Simulation summary

HSE06 hybrid DFT gives monoclinic Be2Ge2As3P [No. 5] a magnetization M of 0.0 Bohr magnetons per atom.
HSE03 gives tetragonal Y3Co2Ga intermetallic [No. 123] a magnetization M of 0.3 Bohr magnetons per atom.
HSE06 hybrid DFT gives In7GaO12 [C2/c] a magnetization M of 0.0 Bohr magnetons per atom.
OFR2 gives orthorhombic cobalt(II) oxide [No. 36] a magnetization M of 0.0 Bohr magnetons per atom.
r2SCAN meta-GGA predicts that monoclinic Sc5CCl8 [No. 12] has a magnetization M of 0.0 Bohr magnetons per atom.
PBE0 gives rhombohedral AgAlSiO4 [No. 161] a magnetization M of 0.0 Bohr magnetons per atom.
r2SCAN meta-GGA gives tetragonal LiMnPt2 intermetallic [No. 123] a magnetization M of 0.0 Bohr magnetons per atom.
r²SCAN+SOC predicts that tetragonal calcium chromium oxide (CaCrO2) [No. 123] (remark: not the ground state) has a magnetization M of 0.9 Bohr magnetons per atom.
r²SCAN+rVV10 predicts that triclinic Bi7CrSb24S48 [No. 1] (remark: the magnetic order is undecided) has a magnetization M of 0.0 Bohr magnetons per atom.
r2SCAN meta-GGA gives tetragonal hafnium cobalt ruthenium boride (HfCoRu2B) [No. 123] a magnetization M of 0.0 Bohr magnetons per atom.
r²SCAN+rVV10 gives Cs2MnZrSe4 [Fddd] a magnetization M of 0.0 Bohr magnetons per atom.
r2SCAN meta-GGA gives K3CuSnSi3 [Pmn21] a magnetization M of 0.0 Bohr magnetons per atom.
r²SCAN+rVV10 predicts that trigonal magnesium titanium telluride (MgTiTe) [No. 156] has a magnetization M of 0.0 Bohr magnetons per atom.
r2SCAN meta-GGA predicts that half-Heusler TiPtGe [F-43m] has a magnetization M of 0.0 Bohr magnetons per atom.
r²SCAN+U gives monoclinic lithium iron fluoride (LiFeF5) [No. 15] a magnetization M of 0.0 Bohr magnetons per atom.
r2SCAN meta-GGA gives Mn2TiSi [Fm-3m] a magnetization M of 0.5 Bohr magnetons per atom.
r²SCAN+D3(BJ) gives trigonal titanium vanadium tin sulfide (TiVSn2S8) [No. 164] (-3.6% biaxial strain in the (0001) plane, other dimensions held) a magnetization M of 0.1 Bohr magnetons per atom.
r²SCAN+rVV10 predicts that orthorhombic potassium silver selenide (KAgSe2) [No. 47] has a magnetization M of 0.0 Bohr magnetons per atom.
HSE06 hybrid DFT gives monoclinic FePd8Cu2 intermetallic [No. 12] (+2% biaxial strain in the (001) plane) a magnetization M of 0.5 Bohr magnetons per atom.
r2SCAN meta-GGA predicts that tetragonal PdGaAl intermetallic [No. 129] has a magnetization M of 0.0 Bohr magnetons per atom.
N12 predicts that Mn3Pt7 [C2/m] has a magnetization M of 1.3 Bohr magnetons per atom.
r²SCAN+U gives orthorhombic cesium nickel actinium fluoride (CsNiAcF6) [No. 74] a magnetization M of 0.0 Bohr magnetons per atom.
r2SCAN meta-GGA predicts that monoclinic Li2Cu(AsO4)(CO3) [No. 11] has a magnetization M of 0.0 Bohr magnetons per atom.
r2SCAN meta-GGA gives monoclinic silver iron sulfide (Ag2FeS3) [No. 9] a magnetization M of 0.0 Bohr magnetons per atom.